Computed values

BiTaO4 (I41/amd) by SevenNet-0 (machine-learned potential) => volume of the unit cell 387.4 Å³, number of atoms in the cell 24
In2Ga3AlAs6 (P1) by r2SCAN meta-GGA => volume of the unit cell 294.6 Å³, number of formula units Z 1
NbCoSi (P-62m) by DFT (PBEsol) => volume of the unit cell (Z = 3) 117.8 Å³, volume per atom 13.09 Å³
LaCoZn3 (Pm-3m) by DFT (PBEsol) => volume of the unit cell (Z = 1) 94.07 Å³
Ca4Ag2AuBi (R-3m) by r2SCAN meta-GGA => volume of the unit cell (hexagonal axes, 24 atoms) 625.1 Å³
RbBiS2 (R3m) by SCAN => volume of the unit cell (hexagonal axes) 345.7 Å³, number of formula units Z 3
alpha-Np by r2SCAN meta-GGA => volume of the unit cell 145.4 Å³, number of atoms in the cell 8
Sm2CN2O2 (P-3m1) by DFT (PBEsol) => volume of the unit cell (7 atoms) 101.4 Å³, volume per atom 14.49 Å³
LiZnN (F-43m) by HSE06 hybrid DFT => volume of the unit cell (12 atoms) 115.3 Å³
Cu2Ga2Te3Se (C2) by r2SCAN+rVV10 => volume of the unit cell 408.6 Å³, number of atoms in the cell 16
Sr2Cu2CdO2Se2 (I4/mmm) by HSE06 hybrid DFT => volume of the unit cell 330.3 Å³, number of atoms in the cell 18
InGaTe3 (P63/mmc) by DFT (PBEsol) => volume of the unit cell (Z = 2) 314.7 Å³
La2PdZnO6 (R-3) by ωB97X => volume of the unit cell (hexagonal axes, 30 atoms) 379.0 Å³
GaAl2SbP2 (P3m1) by DFT (PBE) => volume of the unit cell 142.4 Å³, number of atoms in the cell 6, volume per atom 23.73 Å³
InGa3O6 (R3) by DFT (PBEsol) => volume of the unit cell (hexagonal axes) 312.9 Å³, number of formula units Z 3
Mg2FeH6 (Fm-3m) by WC => volume of the unit cell (Z = 4) 256.4 Å³, volume per atom 7.123 Å³
HfRu3B (Pm-3m) by SevenNet-l3i5 (machine-learned potential) => volume of the unit cell (Z = 1) 69.56 Å³
RuCuAl4 (I422) by DFT (PBE) => volume of the unit cell 185.4 Å³, number of atoms in the cell 12, volume per atom 15.45 Å³
Be3ZnO4 (I-42m) by PBE+D3(BJ) => volume of the unit cell (16 atoms) 127.8 Å³
Mo2S3Se (P-3m1) by PBE+D3(BJ) => volume of the unit cell 214.3 Å³, number of formula units Z 2, volume per atom 17.86 Å³
ZrTiSn2Se8 (P2/m) by DFT-LDA => volume of the unit cell (12 atoms) 281.8 Å³
HfTa3PbB4 (Immm) by r2SCAN meta-GGA => volume of the unit cell 490.7 Å³, number of atoms in the cell 36
FeSi (F-43m) by MACE-MPA-0 (machine-learned potential) => volume of the unit cell 142.3 Å³, number of atoms in the cell 8
ZrGeO4 (Cm) by rigid-ion Morse (force field) => volume of the unit cell (24 atoms) 314.4 Å³
Cu2NiAl3 (P4/mmm) by r2SCAN meta-GGA => volume of the unit cell 74.86 Å³, number of atoms in the cell 6, volume per atom 12.48 Å³
Y3Co2Pb3 (C2/m) by MACE-MPA-0 (machine-learned potential) => volume of the unit cell 381.8 Å³, number of formula units Z 2
AlB2-type TaB2 (P6/mmm) by r2SCAN+SOC => volume of the unit cell (Z = 1) 27.31 Å³, volume per atom 9.105 Å³
Li4Al3NbO8 (R3m) by r2SCAN meta-GGA => volume of the unit cell (hexagonal axes, Z = 3) 404.2 Å³
CaSi2Al2 (P4/nmm) by HSE06 hybrid DFT => volume of the unit cell 199.8 Å³, number of formula units Z 2, volume per atom 19.98 Å³
Mg2Rh2PtBi (P4/nmm) by r2SCAN meta-GGA => volume of the unit cell 224.9 Å³, number of atoms in the cell 12, volume per atom 18.74 Å³
CoNi2P (C2) by r2SCAN+rVV10 => volume of the unit cell (96 atoms) 1011 Å³
Co3Al2B2 (Cmmm) by r2SCAN meta-GGA => volume of the unit cell 135.2 Å³, number of formula units Z 2